r²SCAN gives MnFe3N4 in P-43m a unit cell volume (Z = 1) of 86.96 Å³. MACE-MPA-0 (machine-learned potential) predicts that Sr3ZrSn2O9 in Cmmm has a volume of the unit cell (Z = 2) of 425.3 Å³. r2SCAN+rVV10 gives SnGeF$_4$ in Aem2 a unit-cell volume of 385.7 Å³ and a number of formula units Z of 4. r2SCAN+U predicts that Cs3WCl2F6 in C2/m has a cell volume V of 714.2 Å³, a number of formula units Z of 2 and a volume per atom of 29.76 Å³. r²SCAN predicts that Ti2V2WCd3 in P4/mmm has a unit cell volume of 137.8 Å³ and a number of formula units Z of 1. r2SCAN+D4 predicts that PH$_2$Cl$_2$ in R3m has a conventional cell volume (hexagonal axes) of 623.1 Å³, a number of formula units Z of 6 and a volume per atom of 20.77 Å³. r²SCAN predicts that Sr3Ca in Pm-3m has a cell volume V of 212.9 Å³ and a number of formula units Z of 1. vdW-DF gives In$_2$Al$_2$SeTe$_3$ in P3m1 a unit-cell volume (8 atoms) of 285.3 Å³ and a volume per atom of 35.66 Å³. PET-OMat-S (machine-learned potential) gives RbMgBi in P4/nmm a unit-cell volume of 223.1 Å³ and a number of atoms in the cell of 6. r2SCAN+rVV10 gives HfSe$_2$S in P2$_1$/m a volume of the conventional unit cell of 178.3 Å³ and a number of atoms in the cell of 8. r²SCAN gives Lu2OsAl3 in P63/mmc a unit cell volume of 465.8 Å³, a number of atoms in the cell of 24 and a volume per atom of 19.41 Å³. r2SCAN+rVV10 predicts that CuSeS$_3$ in P2$_1$ has a volume of the unit cell (10 atoms) of 209.8 Å³ and a volume per atom of 20.98 Å³. HSE gives Ba$_2$PtAl in R3m a cell volume (hexagonal axes) of 467.1 Å³ and a number of formula units Z of 3. GGA-PBEsol gives Ru$_2$Co$_3$Ag in P4/mmm (remark: doubtful) a volume of the unit cell (6 atoms) of 73.69 Å³. r²SCAN predicts that Na$_4$AlZrSi$_2$O$_8$(PO$_4$) in Cc has a volume of the unit cell (84 atoms) of 1020 Å³ and a volume per atom of 12.14 Å³. rev-vdW-DF2 gives SnC in Imm2 a unit-cell volume (Z = 8) of 257.2 Å³. r²SCAN gives K$_5$Li$_5$Sb$_2$ in P3m1 a volume of the conventional unit cell (12 atoms) of 482.4 Å³. r²SCAN gives PuH$_2$CP$_2$O$_6$ in C2/m a cell volume (48 atoms) of 561.1 Å³. GGA-PBE predicts that Li2CdPd in Fm-3m has a cell volume V (Z = 4) of 246.5 Å³ and a volume per atom of 15.41 Å³. GGA-PBEsol predicts that Ti$_2$Co$_6$B in Fm$\bar{3}$m has a cell volume V (Z = 4) of 378.8 Å³. EAM (force field) gives TiTa$_2$Mo$_6$ in P$\bar{3}$1m a unit cell volume (Z = 1) of 146.6 Å³ and a volume per atom of 16.29 Å³. r2SCAN+rVV10 gives MnTl2SnPo4 in I-42m a unit cell volume (16 atoms) of 540.3 Å³. GFN1-xTB (tight binding) predicts that Ga3AlN4 in Pm has a unit cell volume (8 atoms) of 102.4 Å³ and a volume per atom of 12.80 Å³. r2SCAN+rVV10 gives Cs$_2$Zn$_3$S$_4$ in Ibam a volume of the unit cell (36 atoms) of 903.6 Å³.